DFT results

C18H10F8 (space group P-1) by r2SCAN+rVV10 shifted to the HSE06 gap -> refractive index extrapolated to infinite wavelength 1.91, high-frequency relative permittivity 3.66, refractive index at a wavelength of 589 nm 2.20, birefringence Δn at long wavelengths 0.916, birefringence (λ = 589 nm) 1.498, optical absorption edge at 1 μm⁻¹ (direct transitions only) 2.78 eV
CsMn2PuCl8 (space group R-3) by r2SCAN+U+rVV10 shifted to the HSE06 gap -> refractive index extrapolated to infinite wavelength 1.68, high-frequency relative permittivity 2.83, refractive index at a wavelength of 589 nm 1.70, birefringence Δn at long wavelengths 0.015, birefringence (λ = 589 nm) 0.016, Abbe number V$_{d}$ 51
ScInSe$_{2}$ (space group R3m, #160) by r2SCAN+rVV10 shifted to the HSE06 gap -> refractive index extrapolated to infinite wavelength 3.16, high-frequency relative permittivity 9.97, refractive index at a wavelength of 589 nm 3.88, birefringence Δn at long wavelengths 0.212, birefringence (λ = 589 nm) 0.429, optical absorption edge at 1 μm⁻¹ (direct transitions only) 2.19 eV
CuPO$_{3}$ (space group C2/m, #12) by r2SCAN shifted to the HSE06 gap -> refractive index extrapolated to infinite wavelength 1.70, high-frequency relative permittivity 2.89, refractive index at a wavelength of 589 nm 1.73, birefringence Δn at long wavelengths 0.179, birefringence (λ = 589 nm) 0.211, Abbe number V$_{d}$ 28
NaAcOCl$_{2}$ (space group P4/nmm, #129) by r2SCAN shifted to the HSE06 gap -> refractive index extrapolated to infinite wavelength 1.76, high-frequency relative permittivity 3.11, refractive index at a wavelength of 589 nm 1.79, birefringence Δn at long wavelengths 0.024, birefringence (λ = 589 nm) 0.025, Abbe number V$_{d}$ 49
Cs$_{3}$TiCl$_{7}$ (space group P4/mbm, #127) by r2SCAN+rVV10 shifted to the HSE06 gap -> refractive index extrapolated to infinite wavelength 1.81, high-frequency relative permittivity 3.26, refractive index at a wavelength of 589 nm 1.87, birefringence Δn at long wavelengths 0.001, birefringence (λ = 589 nm) 0.004, Abbe number V$_{d}$ 14
Sr2CaI6 (space group C2/m) by r2SCAN+rVV10 shifted to the HSE06 gap -> refractive index extrapolated to infinite wavelength 1.89, high-frequency relative permittivity 3.56, refractive index at a wavelength of 589 nm 1.94, birefringence Δn at long wavelengths 0.017, birefringence (λ = 589 nm) 0.019, Abbe number V$_{d}$ 25
Ca3Co2O6 (space group C2/c) by r2SCAN+U shifted to the HSE06 gap -> refractive index extrapolated to infinite wavelength 2.14, high-frequency relative permittivity 4.58, refractive index at a wavelength of 589 nm 2.25, birefringence Δn at long wavelengths 0.232, birefringence (λ = 589 nm) 0.324, optical absorption edge at 1 μm⁻¹ (direct transitions only) 2.78 eV